Calculated properties

According to r2SCAN+rVV10, Os2NaO2Br6 in Immm has an energy above hull of 0.0 meV/atom, a cohesive energy of 3.76 eV/atom, a states at Fermi level of 0.54 per eV per atom, an unenhanced Sommerfeld coefficient of 14.0 mJ/(mol K²), a density of 6.05 g/cm³ and a formation energy with spin-orbit coupling of -0.779 eV/atom.
At the r²SCAN level, Pd5Cu2Ag in I4/mmm shows an energy above hull of 30 meV/atom, a cohesive energy of 3.95 eV/atom, a states at Fermi level of 0.62 per eV per atom, an unenhanced Sommerfeld coefficient of 11.76 mJ/(mol K²) and a density of 11.06 g/cm³.
According to r²SCAN, Al2RhFe in I4/mmm has an energy above hull of 30 meV/atom, a cohesive energy of 5.00 eV/atom, a states at Fermi level of 0.23 per eV per atom, an unenhanced Sommerfeld coefficient of 2.12 mJ/(mol K²) and a density of 6.81 g/cm³.
At the r²SCAN level, Ni3Sn-type Co3Cr shows an energy above hull of 140 meV/atom, a cohesive energy of 4.28 eV/atom, a states at Fermi level of 0.54 per eV per atom, an unenhanced Sommerfeld coefficient of 5.12 mJ/(mol K²) and a density of 8.57 g/cm³.
At the r²SCAN level, Al3Hf5C in P63/mcm shows an energy above hull of 71 meV/atom, a cohesive energy of 6.10 eV/atom, a states at Fermi level of 0.67 per eV per atom, an unenhanced Sommerfeld coefficient of 14.13 mJ/(mol K²), a density of 10.09 g/cm³ and a formation energy with spin-orbit coupling of -0.526 eV/atom.
According to r²SCAN, Ir2Co7Fe in P-1 has an energy above hull of 52 meV/atom, a cohesive energy of 5.20 eV/atom, a states at Fermi level of 0.66 per eV per atom, an unenhanced Sommerfeld coefficient of 15.5 mJ/(mol K²), a density of 11.93 g/cm³ and a formation energy with spin-orbit coupling of 0.002 eV/atom.
At the r²SCAN level, InAg2Sr4 in R-3m shows an energy above hull of 69 meV/atom, a cohesive energy of 2.47 eV/atom, a states at Fermi level of 0.63 per eV per atom, an unenhanced Sommerfeld coefficient of 10.36 mJ/(mol K²) and a density of 4.62 g/cm³.
At the r²SCAN level, PtCoLa2Ge4 in Amm2 shows an energy above hull of 0.0 meV/atom, a cohesive energy of 5.06 eV/atom, a states at Fermi level of 0.41 per eV per atom, an unenhanced Sommerfeld coefficient of 7.76 mJ/(mol K²), a density of 8.42 g/cm³ and a formation energy with spin-orbit coupling of -0.830 eV/atom.